Computed values

Conduction-band electrons in B6O in R-3m, No. 166 was studied in r²SCAN + SOC, where its 300 K Seebeck coefficient when doped to 1e+18 carriers per cubic centimeter equals -351 uV/K, its 300 K Seebeck coefficient when doped to 1e+19 carriers per cubic centimeter equals -167 uV/K and its 300 K Seebeck coefficient when doped to 1e+20 carriers per cubic centimeter equals -46 uV/K.

A Sn-on-Li antisite defect in wurtz-stannite Li2CdSnS4 was studied in r²SCAN with HSE06 band edges, where its zero-phonon line energy E_ZPL for capture of an electron by the defect with charge +2 equals 1.99 eV, its lattice reorganization energy λ (e⁻ capture, initial q = +2) equals 0.66 eV, its mean energy of the phonons coupled to electron capture by a center of charge +2 equals 30 meV, its lower limit of the Huang-Rhys parameter for electron capture at q = +2 equals 21.8, its classical electron capture barrier for charge state +2 equals 0.67 eV and its luminescence peak if a centre of charge +2 captures an electron radiatively equals 1.33 eV.

Fr2TaBr6 in Fm-3m, No. 225 was studied in HSE06, where its calculated direct gap Eg^dir equals 1.40 eV.

Within PBEsol, Hf2ZrTaSi2 in Fmm2 is found to have a formation energy from the elements of -0.76 eV/atom.

Within PET-OMAD-S (machine-learned potential), a (11-20)-oriented surface of V4InC2Sb in P-6m2, No. 187 (4.6 Å film) is found to have a surface energy σ of 2.10 J/m2.

Within r2SCAN, Li2HfO3 in C2/c, No. 15 is found to have a shortest Li–O distance of 2.03 angstrom and a shortest Hf–O distance of 2.06 angstrom.

Within r²SCAN+rVV10, a (100)-oriented surface of Zn4Te3Se in P-43m, No. 215 is found to have a surface energy σ of 0.58 J/m2.

Within r2SCAN, LaMg3Ir in P21/m is found to have a shortest Mg–Ir distance of 2.73 angstrom and a shortest La–Ir distance of 2.77 angstrom.

BaMnV2O8 in P-3, No. 147 was studied in r²SCAN+U, where its C15 equals 1.8 GPa.

Within PBE0, LuBO3 in R-3c, No. 167 is found to have a formation energy from the elements of -3.13 eV/atom.

Ca3Ni8Pt in R-3m, No. 166 was studied in r2SCAN, where its ρλ figure of merit along the worst transport axis equals 22.1 ×10⁻¹⁶ Ω m² and its charge-current spin polarization Pj equals 17 %.

Y2Ni3Ga in P63/mmc, No. 194 was studied in r2SCAN, where its modulus of rigidity (G) equals 55.6 GPa, its Young's modulus of elasticity equals 144 GPa, its Poisson's ratio ν equals 0.29, its density equals 7.33 g cm⁻³, its bulk modulus under hydrostatic loading equals 116 GPa and its universal elastic anisotropy index equals 0.48.